Calculated properties

intermetallic SrLaCu4 (F-43m) / DFT-PBEsol / magnetic moment: 0.00 μB per formula unit
Mn3AuZn4 (Cmmm) / LAK (remark: another spin order may be lower) / net moment: 10.63 μB/formula unit
intermetallic In2ScTi5Ag4 (I4/mmm) / HISS (remark: another spin order may be lower) / total magnetic moment per formula unit: 9.57 μB
MnO6PtSb (Pc) / r2SCAN+U / net moment: 4.00 μB/formula unit
Ge3C8F6 (R3) / r2SCAN+rVV10 / total moment μ_tot: 0.00 μB per formula unit
lithium manganese iron oxide (LiMnFeO4) (Imma) / r2SCAN+U / total spin moment: 2.00 μB per formula unit
intermetallic Mn2CoSn (F-43m) / PBEsol+SOC (remark: other calculations of this phase find no net moment) / magnetic moment: 7.74 μB/formula unit
UO3 (Pm-3m) / DFT (LDA) / net magnetic moment: 0.00 μB/formula unit
intermetallic Ti3In (Pm-3m) / DFT (r2SCAN) / magnetic moment: 4.62 μB per formula unit
scandium silver telluride (Sc7Ag2Te2) (Imm2) / DFT (r2SCAN) / net moment per formula unit: 2.43 μB
lead zirconium fluoride (PbZrF8) (Pc) / DFT (r2SCAN) / magnetic moment: 0.00 μB/formula unit
Cu2Co2PtNi (P4/mmm) / DFT (LDA) (remark: another spin order may be lower) / total spin moment: 3.93 μB/formula unit
intermetallic ScMgPdCu (P4/nmm) / DFT-PBEsol / net moment: 0.00 μB/formula unit
BiO6P2 (Ccce) / r2SCAN+rVV10 / magnetic moment: 0.00 μB per formula unit
potassium nickel oxide (KNiO2) (C2/c) / DFT (r2SCAN) / magnetic moment: 1.0 μB per formula unit
MnZnCr3AlSe8 (R3m) / DFT (r2SCAN) (remark: another spin order may be lower) / magnetic moment per formula unit: 14.0 μB
vanadium oxide (VO) (R-3m) / hybrid DFT (HSE06) / net moment: 3.0 μB/formula unit
strontium iridium aluminum silicide (SrIr4Al2Si2) (I4/mmm) / DFT (r2SCAN) / total spin moment per formula unit: 0.00 μB
Na3Li2NiO4 (Pmn21) / PBE+U / total spin moment per formula unit: 0.00 μB
sodium plutonium vanadium bromide (NaPuVBr6) (P-31c) / r2SCAN+U+rVV10 / total magnetic moment: 8.00 μB per formula unit
MgZnGe (P4/nmm) / DFT-PBE / total spin moment: 0.00 μB/formula unit
intermetallic Ru4Co5Ni (P-6m2) / DFT-PBEsol (remark: another spin order may be lower) / total magnetic moment: 7.61 μB/formula unit
nickel osmium fluoride (NiOsF6) (R-3) / DFT (r2SCAN) (remark: the magnetic order is undecided) / magnetic moment: 0.00 μB per formula unit
BaGeP2S6 (P21) / DFT (r2SCAN) / magnetic moment: 0.00 μB per formula unit
GeO6Ta2 (C2/c) / DFT (r2SCAN) / magnetic moment per formula unit: 0.00 μB
Co3Ni2 (R-3m) / DFT (LDA) / total magnetic moment: 5.98 μB per formula unit
zirconium rhenium phosphide (ZrReP) (Pnma) / DFT (r2SCAN) / total moment μ_tot: 0.00 μB per formula unit
lithium manganese gallium telluride (Li4Mn3Ga2Te9) (C2) / DFT (r2SCAN) / total magnetic moment: 13.00 μB per formula unit
Cl3NbS (Cm) / r2SCAN+D4 / total magnetic moment: 0.00 μB per formula unit
Ni7FeO8 (I4/mmm) / r2SCAN+U / total spin moment per formula unit: 2.00 μB
yttrium bismuth telluride (YBiTe3) (R3m) / r2SCAN+rVV10 / net magnetic moment: 0.00 μB/formula unit
vanadium platinum sulfide (VPtS4) (P2/m) / r2SCAN+rVV10 (remark: another spin order may be lower) / total spin moment: 1.15 μB/formula unit